Simulation summary

Within PET-OMAD-S (machine-learned potential), ZrGe2O6 (P-31m) is found to have a volume of the unit cell of 94.11 Å³ and a number of formula units Z of 1.
Within MACE-MPA-0 (machine-learned potential), CaZrP2O8 (C2/m) is found to have a volume of the unit cell (Z = 2) of 332.3 Å³.
SrMgBe4As4 (P-3m1) was studied in DFT (r2SCAN), where its volume of the unit cell equals 174.5 Å³ and its number of formula units Z equals 1.
Within DFT (r2SCAN), CsTe2S4 (P21/c) is found to have a volume of the unit cell of 1033 Å³ and a number of atoms in the cell of 28.
LaHf2Zn3In6 (C2/m) was studied in DFT (r2SCAN), where its volume of the unit cell equals 512.7 Å³, its number of atoms in the cell equals 24 and its volume per atom equals 21.36 Å³.
Zr2SnO5 (P21/c) was studied in r²SCAN+rVV10, where its volume of the unit cell equals 419.2 Å³ and its number of formula units Z equals 4.
NbSCl (F-43m) was studied in vdW-DF-cx, where its volume of the unit cell (48 atoms) equals 964.3 Å³.
Within SG4, FrRbSe2S2 (C2/m) is found to have a volume of the unit cell of 377.4 Å³ and a number of atoms in the cell of 12.
Within MACE-MPA-0 (machine-learned potential), Au6In5 (C2/m) is found to have a volume of the unit cell of 483.5 Å³ and a number of formula units Z of 2.
Within DFT (LDA), GePbC2 (P3m1) is found to have a volume of the unit cell (4 atoms) of 57.02 Å³ and a volume per atom of 14.26 Å³.
Within hybrid DFT (HSE06), Sm2ZnAl (P4/mmm) is found to have a volume of the unit cell (Z = 1) of 99.27 Å³ and a volume per atom of 24.82 Å³.
HfZr2Pt4Sb4 (I-42m) was studied in hybrid DFT (HSE06), where its volume of the unit cell equals 501.4 Å³, its number of formula units Z equals 2 and its volume per atom equals 22.79 Å³.
Within MEAM (force field), Mn3CoNi4 (P4/mmm) is found to have a volume of the unit cell (8 atoms) of 92.11 Å³.
lithium ozonide (Imm2) was studied in DFT (r2SCAN), where its volume of the unit cell (Z = 2) equals 78.24 Å³ and its volume per atom equals 9.780 Å³.
Within DFT (PBE), Cd2HgS3 (Cmc21) is found to have a volume of the unit cell of 631.6 Å³ and a number of atoms in the cell of 24.
Within hybrid DFT (HSE06), Mg11Al6Ti6O32 (R32) is found to have a volume of the unit cell (hexagonal axes, 165 atoms) of 1706 Å³.
Within DFT (r2SCAN), Zr(PO4)F (C2/c) is found to have a volume of the unit cell of 388.4 Å³ and a number of atoms in the cell of 28.
GaBAs2 (R3m) was studied in PBE+D3, where its volume of the unit cell (hexagonal axes) equals 221.3 Å³ and its number of atoms in the cell equals 12.
Within MACE-MPA-0 (machine-learned potential), Cd4Se3S (P-43m) is found to have a volume of the unit cell of 233.7 Å³, a number of atoms in the cell of 8 and a volume per atom of 29.21 Å³.
Ni5Al (Cmmm) was studied in EAM (force field), where its volume of the unit cell equals 131.7 Å³, its number of atoms in the cell equals 12 and its volume per atom equals 10.97 Å³.
Ga4NP2Sb (P-4m2) was studied in DFT (PBE), where its volume of the unit cell (Z = 1) equals 161.4 Å³ and its volume per atom equals 20.17 Å³.
Within DFT (r2SCAN), SrSiN2 (Pna21) is found to have a volume of the unit cell (16 atoms) of 217.1 Å³.
InScGe2O7 (C2) was studied in hybrid DFT (HSE06), where its volume of the unit cell (Z = 2) equals 279.7 Å³ and its volume per atom equals 12.71 Å³.
Within DFT (PBEsol), Cd2SnZn2Te5 (Cm) is found to have a volume of the unit cell (20 atoms) of 661.6 Å³.
Within DFT (r2SCAN), Ga2S2Te (Cc) is found to have a volume of the unit cell (Z = 4) of 521.6 Å³.
Within DFT (r2SCAN), ScAlCO (P63mc) is found to have a volume of the unit cell (Z = 2) of 92.64 Å³ and a volume per atom of 11.58 Å³.
nickel germanide (P4/nmm) was studied in DFT (r2SCAN), where its volume of the unit cell equals 51.86 Å³ and its number of atoms in the cell equals 4.
Within r²SCAN+rVV10, AgCdInSe3 (Cm) is found to have a volume of the unit cell of 334.8 Å³ and a number of atoms in the cell of 12.
Within rVV10, C14H4Te12 (P-1) is found to have a volume of the unit cell of 627.9 Å³ and a number of formula units Z of 1.
Ga8P3Sb5 (P3m1) was studied in PET-OMAD-S (machine-learned potential), where its volume of the unit cell equals 402.5 Å³ and its number of formula units Z equals 1.
Within PET-OMat-S+D3(BJ) (machine-learned potential), Sn2S3Se (P3m1) is found to have a volume of the unit cell of 140.7 Å³, a number of atoms in the cell of 6 and a volume per atom of 23.46 Å³.
LaYGa2 (Amm2) was studied in DFT (r2SCAN), where its volume of the unit cell (8 atoms) equals 209.4 Å³ and its volume per atom equals 26.18 Å³.